{"compound": "orthorhombic Na5AsSe4Br2", "space_group": "Amm2", "system": "(120)-oriented surface", "method": "r²SCAN+rVV10", "surface energy [J/m²]": 0.28}
{"compound": "olivine-type Ca2GeS4", "system": "(201)-oriented surface", "method": "r2SCAN", "surface energy [J/m²]": 0.58}
{"compound": "orthorhombic SnNb", "space_group": "Cmcm", "system": "(010)-oriented surface, 10.2 Å film", "method": "r2SCAN", "surface energy [J/m²]": 1.15}
{"compound": "orthorhombic Ir3Ba4O10", "space_group": "Cmce", "system": "(010)-oriented surface, top layer O, then Ba and Ir", "method": "r2SCAN", "surface energy [J/m²]": 0.71}
{"compound": "monoclinic CuNdTe2", "space_group": "P2_1/c", "system": "(110)-oriented surface", "method": "r²SCAN+rVV10", "surface energy [J/m²]": 0.59}
{"compound": "Mn2Fe", "space_group": "C2/c", "system": "(001) surface, 5.9 Å film", "method": "MEAM (force field)", "surface energy [J/m²]": 1.55}
{"compound": "FeRhSb", "space_group": "F-43m", "system": "(311) surface", "method": "r2SCAN", "surface energy [J/m²]": 1.23}
{"compound": "tetragonal La2H5", "space_group": "I4_1/amd", "system": "(110)-oriented surface, 7.8 Å film", "method": "HISS", "remark": "doubtful: it includes the strain energy of another functional's geometry", "surface energy [J/m²]": 0.87}
{"compound": "orthorhombic CuHf3C", "space_group": "Cmcm", "system": "(110)-oriented surface, 9.5 Å film", "method": "r2SCAN", "surface energy [J/m²]": 2.45}
{"compound": "Cu3Au-type Ir3Sc", "system": "(111)-oriented surface, top layer Ir3Sc, then Ir3Sc", "method": "r2SCAN", "surface energy [J/m²]": 2.21}
{"compound": "C14 Mn2Nb", "system": "(0001)-oriented surface", "method": "r2SCAN", "surface energy [J/m²]": 2.60}
{"compound": "tetragonal AlHfRh2", "space_group": "I4/mmm", "system": "(100)-oriented surface", "method": "r2SCAN", "surface energy [J/m²]": 2.15}
{"compound": "orthorhombic AlPd2Sr", "space_group": "Pmmn", "system": "(010)-oriented surface, 13.7 Å film", "method": "PBEsol", "surface energy [J/m²]": 1.22}
{"compound": "orthorhombic VO5As", "space_group": "Pnma", "system": "(013)-oriented surface", "method": "r²SCAN+rVV10", "surface energy [J/m²]": 0.78}
{"compound": "rhombohedral IrRbS2", "space_group": "R-3m", "system": "(0001)-oriented surface", "method": "r2SCAN", "surface energy [J/m²]": 0.52}
{"compound": "cubic Hg27S26Br", "space_group": "F-43m", "system": "(311)-oriented surface", "method": "r2SCAN", "surface energy [J/m²]": 0.33}